{"formula": "Na3BO3", "sg": "P21/c", "case": "n-type carriers", "xc": "r²SCAN + SOC", "(S²σ/τ)_max at T = 300 K [×10¹⁰ W/(m K² s)]": 3.0, "(S²σ/τ)_max at T = 600 K [×10¹⁰ W/(m K² s)]": 8.3, "(S²σ/τ)_max at T = 900 K [×10¹⁰ W/(m K² s)]": 15}
{"formula": "CuAsS2", "sg": "Pna21", "xc": "r²SCAN", "nearest-neighbour As–S distance [Å]": 2.18, "nearest-neighbour Cu–S distance [Å]": 2.26}
{"formula": "Cu2FeAsO6", "sg": "P1", "case": "T/K = 600", "xc": "r²SCAN+U", "frequency at 50% cumulative lattice thermal conductivity [1/cm]": 80, "frequency at 90% cumulative lattice thermal conductivity [1/cm]": 211}
{"formula": "Ca3Mg2Pt3In", "sg": "Amm2", "xc": "r²SCAN", "ΔE_f [eV per atom]": -0.88}